When cobalt ruthenium silicide (Co₂RuSi₂) (Pmma) is calculated with DFT (r2SCAN) (remark: the magnetic order is undecided), the magnetic moment is 1.8 μB per formula unit.
When Co₁₂Cu₃Pd intermetallic (P6̄m2) is calculated with DFT (r2SCAN) (remark: another spin order may be lower), the magnetic moment is 21.80 μB per formula unit.
We ran DFT (r2SCAN) on tetragonal Heusler SnFeRh₂ and found that its magnetic moment is 4.13 μB per formula unit.
We ran DFT (LDA) on FeK₂GeTe₄ (I4̄2m) and found that its magnetic moment is 4.0 μB per formula unit.
When Lu₂OH₂I₂ (R3m) is calculated with r²SCAN+D3, the magnetic moment is 0.00 μB per formula unit.
When Mg₂PtAg intermetallic (Fm3̄m) is calculated with r²SCAN+rVV10, the magnetic moment is 0.00 μB per formula unit.
When FePtCr2RhTe4 (P3m1) is calculated with DFT (r2SCAN) (remark: the magnetic order is undecided), the magnetic moment is 3.79 μB per formula unit.
We ran DFT (r2SCAN) on Hf3NbSi4As4 (Pmma) and found that its magnetic moment is 0.00 μB per formula unit.
We ran DFT (r2SCAN) on CaSnF4 (P4/mmm) and found that its magnetic moment is 0.00 μB per formula unit.
We ran DFT (r2SCAN) on BeSnP2 (I-42d) and found that its magnetic moment is 0.00 μB per formula unit.
We ran DFT (r2SCAN) on CrB-type CaSi (Cmcm) and found that its magnetic moment is 0.00 μB per formula unit.
We ran r²SCAN+rVV10 on Ga2Sn2O3 (C2/m) and found that its magnetic moment is 0.00 μB per formula unit.
When FeNi intermetallic (R3̄m) is calculated with DFT (PBEsol), the magnetic moment is 3.15 μB per formula unit.
We ran DFT (r2SCAN) on ruthenium tantalum oxide (RuTa₂O₆) (P4₂/mnm) and found that its magnetic moment is 0.00 μB per formula unit.
When NiCoGeSi (Pmm2) is calculated with DFT (PBEsol), the magnetic moment is 0.43 μB per formula unit.
We ran r²SCAN+rVV10 on Ti₂AsF (Cmcm) (remark: the magnetic order is undecided) and found that its magnetic moment is 0.00 μB per formula unit.
We ran r²SCAN+U on Li4Ti2V3O9 (C2/m) (remark: the magnetic order is undecided) and found that its magnetic moment is 0.00 μB per formula unit.
We ran DFT (r2SCAN) on LaMg₆Ga₂ intermetallic (P4/mmm) and found that its magnetic moment is 0.00 μB per formula unit.
We ran DFT (r2SCAN) on lutetium palladium silicide (Lu₅Pd₄Si₆) (C2/m) and found that its magnetic moment is 0.00 μB per formula unit.
We ran SCAN on barium titanium manganese selenide (Ba₂TiMnSe₆) (P3̄m1) (remark: not the ground state) and found that its magnetic moment is 2.99 μB per formula unit.
We ran r²SCAN+rVV10 on HfSi₂N₄ (Pnma) and found that its magnetic moment is 0.00 μB per formula unit.
When CaPt(CN)2 (C2/m) is calculated with DFT (r2SCAN), the magnetic moment is 0.00 μB per formula unit.
We ran r²SCAN+rVV10 on Ru₄Co₂Ge₂Si (Amm2) (remark: another spin order may be lower) and found that its magnetic moment is 5.69 μB per formula unit.
When rubidium scandium indium oxide (Rb₅Sc₅In₈O₂₁) (P1) is calculated with r²SCANh, the magnetic moment is 0.00 μB per formula unit.
When delafossite AlCuO₂ (R3̄m) is calculated with r²SCAN+rVV10, the magnetic moment is 0.00 μB per formula unit.
We ran r²SCAN+rVV10 on sodium yttrium telluride (NaYTe₂) (R3̄m) and found that its magnetic moment is 0.00 μB per formula unit.
We ran DFT (r2SCAN) on MoZr₄C₂N₂ (I4/mmm) and found that its magnetic moment is 0.00 μB per formula unit.
We ran LAK on iron nickel boride (FeNiB) (Fmmm) and found that its magnetic moment is 2.68 μB per formula unit.
When Ba2PbO3 (P21/c) is calculated with hybrid DFT (HSE06), the magnetic moment is 0.00 μB per formula unit.
We ran DFT (r2SCAN) on niobium manganese gallium germanide (NbMn₆Ga₂Ge₄) (P6/mmm) and found that its magnetic moment is 13.02 μB per formula unit.
We ran r²SCAN+U on barium iron oxide (Ba₃Fe₂O₇) (I4/mmm) and found that its magnetic moment is 8.00 μB per formula unit.
When hafnium nickel boride (HfNiB) (Pnma) is calculated with DFT (r2SCAN), the magnetic moment is 0.00 μB per formula unit.